Simulation summary

SrRh3Sn2 (P6mm) / SOGGA / volume 19.8 A^3/atom
CrPtPdNi (P2/m), +1.6% equibiaxial strain in (010) / PBEsol / DOS within ~0.4 eV of EF 1.280 states/eV per atom / maximum local spin moment 2.862 μ_B / total energy per atom referenced to zero strain 8.056 meV atom⁻¹ / ⟨σ∥⟩ (tension positive) 5.976 GPa
Y3GaS6 (Cmc21), interstitial hydrogen atom / DD-RSH-CAM / transition level ε(1+/1-) measured from the VBM 2.12 eV / transition level ε(1+/1-) measured down from the CBM 1.42 eV
Rh2PtZn (Cm) / r²SCAN / DOS at the Fermi level (SOC included) 0.82 per eV per atom / cohesive energy including spin-orbit coupling 4.52 eV per atom
AgMg2GaTe4 (I-42m), Ag 3d5/2 core level / HSE06 / binding energy relative to the valence band maximum 365.23 eV
Nb5Rh6Au (Immm) / r²SCAN / shortest Nb–Rh distance 2.70 Å / dNN(Nb–Nb) 2.76 Å / shortest Rh–Au distance 2.76 Å
double perovskite Sr2MgUO6, niobium substitutional on uranium / r2SCAN with HSE06 band edges / emission linewidth at 300 K for electron capture by the 0 charge state 0.64 eV
SrSnO3 (C2221), Cl substituting for O (site 1 of 4), 1 in 24 / TASK / computed widest DOS gap near the Fermi level EF 2.900 eV / computed E_gap (HOMO-LUMO) 0.000 eV; vs expt.: undoped SrSnO3 (Pnma): band gap = 4.0 eV (approximate value)
half-Heusler VCoSn / r2SCAN with spin–orbit coupling (remark: The undoped crystal's own electrons and holes change the coefficient by 10 μV/K or more up to 10¹⁸ per cm³ at 600 K and up to 10¹⁹ at 900 K, and the second set's often at heavier doping and lower temperature too. Those values hang on the gap, and on giving electrons and holes the same relaxation time) / carrier concentration n = p in the undoped material at 600 K 1.3e+17 cm⁻³ / carrier concentration n = p in the undoped material at 900 K 5.7e+18 cm⁻³
AgIn2SbTe2 (Cmc21), oxygen substitutional on antimony / r2SCAN+rVV10 with HSE06 band edges (remark: further charges may be stable) / ZPL (h⁺ capture at q = 0) 0.28 eV / lattice relaxation energy for hole capture by the 0 charge state 0.13 eV / average phonon energy ⟨ħω⟩ for hole trapping at a defect of charge 0 20 meV / crossing-point barrier for nonradiative multiphonon hole capture by the center in charge state 0 0.04 eV
HfPtZn2 (Cmcm) / r²SCAN / elastic shear modulus 54 GPa / Young's modulus 143 GPa
GdNi7O12 (Im-3) / r2SCAN+U / absorptive part of the interband relative permittivity at 3 eV 5.2 / absorptive part of the interband relative permittivity at 5 eV 5.9
Rb3Na2MgF9 (P-3m1) / r²SCAN / formation energy per atom -2.72 eV per atom
La12Co5Bi (Immm) / r²SCAN / total spin moment M_spin with spin–orbit coupling (SOC) 0.23 μB per formula unit
MgIn3 (I4/mmm) / r²SCAN / formation energy per atom -0.07 eV per atom
InGa2Al2P5 (R3m) / PBEsol (remark: doubtful) / average electronic part of the relative permittivity 9.741 / κl,avg (300 K) 30.31 W/(m K) / lattice thermal conductivity κ⊥ (normal to c) at 300 K 37.53 W/(m K) / c-axis κ_lat at 300 K 15.85 W/(m K) / κl,avg (300 K, no isotope scattering) 31.10 W/(m K) / isotropically averaged refractive index n(λ → ∞) 3.121